Simulation summary

At the r²SCAN level, hexagonal BLaNi2 (space group P6222) (remark: metallic, and in good metals electrons carry most of the heat) shows a B/G ratio of 3.37, a longitudinal sound velocity v_L of 4.79 km/s, a transverse elastic wave velocity v_t of 2.21 km/s, a mean sound velocity v_m of 2.49 km/s, a Debye temp. of 304 K and a minimum lattice thermal conductivity of 0.87 W/m-K. At the r2SCAN+rVV10 level, monoclinic Sn(SO4)2·2H2O (space group P21/c) shows a B/G ratio of 1.59, a longitudinal sound velocity v_L of 4.28 km/s, a transverse elastic wave velocity v_t of 2.51 km/s, a mean sound velocity v_m of 2.78 km/s, a Debye temp. of 378 K and a minimum lattice thermal conductivity of 1.1 W/m-K. According to r²SCAN, Ti6Bi2N (space group P-3m1) (remark: metallic, and in good metals electrons carry most of the heat) has a B/G ratio of 2.94, a longitudinal sound velocity v_L of 4.57 km/s, a transverse elastic wave velocity v_t of 2.21 km/s, a mean sound velocity v_m of 2.49 km/s, a Debye temp. of 289 K and a minimum lattice thermal conductivity of 0.76 W/m-K. At the r2SCAN+rVV10 level, monoclinic In3Sc2Te6Y (space group C2/m) shows a B/G ratio of 1.51, a longitudinal sound velocity v_L of 3.40 km/s, a transverse elastic wave velocity v_t of 2.02 km/s, a mean sound velocity v_m of 2.24 km/s, a Debye temp. of 212 K and a minimum lattice thermal conductivity of 0.42 W/m-K. According to r²SCAN, pyrochlore Ge2Lu2O7 (space group Fd-3m) has a B/G ratio of 1.73, a longitudinal sound velocity v_L of 6.85 km/s, a transverse elastic wave velocity v_t of 3.91 km/s, a mean sound velocity v_m of 4.35 km/s, a Debye temp. of 587 K and a minimum lattice thermal conductivity of 1.7 W/m-K. At the r2SCAN+rVV10 level, monoclinic C4H9NO (space group P21/c) shows a B/G ratio of 1.85, a longitudinal sound velocity v_L of 4.21 km/s, a transverse elastic wave velocity v_t of 2.36 km/s, a mean sound velocity v_m of 2.63 km/s, a Debye temp. of 392 K and a minimum lattice thermal conductivity of 1.3 W/m-K. According to r2SCAN+rVV10, monoclinic BiS6Sb3 (space group P21/m) has a B/G ratio of 2.02, a longitudinal sound velocity v_L of 3.35 km/s, a transverse elastic wave velocity v_t of 1.83 km/s, a mean sound velocity v_m of 2.04 km/s, a Debye temp. of 208 K and a minimum lattice thermal conductivity of 0.46 W/m-K. At the r²SCAN level, orthorhombic PtRh5 (space group Cmmm) (remark: metallic, and in good metals electrons carry most of the heat) shows a B/G ratio of 1.88, a longitudinal sound velocity v_L of 5.85 km/s, a transverse elastic wave velocity v_t of 3.26 km/s, a mean sound velocity v_m of 3.63 km/s, a Debye temp. of 449 K and a minimum lattice thermal conductivity of 1.2 W/m-K. According to r2SCAN+U, MnTiO3 (space group C2/m) has a B/G ratio of 3.01, a longitudinal sound velocity v_L of 6.25 km/s, a transverse elastic wave velocity v_t of 3.00 km/s, a mean sound velocity v_m of 3.37 km/s, a Debye temp. of 442 K and a minimum lattice thermal conductivity of 1.3 W/m-K. At the r²SCAN level, Y4Ge3Si (space group Pmm2) (remark: metallic, and in good metals electrons carry most of the heat) shows a B/G ratio of 1.38, a longitudinal sound velocity v_L of 5.56 km/s, a transverse elastic wave velocity v_t of 3.37 km/s, a mean sound velocity v_m of 3.72 km/s, a Debye temp. of 393 K and a minimum lattice thermal conductivity of 0.86 W/m-K. According to r²SCAN, rhombohedral Ca2ClN (space group R-3m) has a B/G ratio of 1.49, a longitudinal sound velocity v_L of 6.58 km/s, a transverse elastic wave velocity v_t of 3.91 km/s, a mean sound velocity v_m of 4.33 km/s, a Debye temp. of 484 K and a minimum lattice thermal conductivity of 1.1 W/m-K. At the r²SCAN level, tetragonal CuRhZr4 (space group I422) (remark: metallic, and in good metals electrons carry most of the heat) shows a B/G ratio of 5.34, a longitudinal sound velocity v_L of 4.56 km/s, a transverse elastic wave velocity v_t of 1.76 km/s, a mean sound velocity v_m of 2.00 km/s, a Debye temp. of 222 K and a minimum lattice thermal conductivity of 0.62 W/m-K.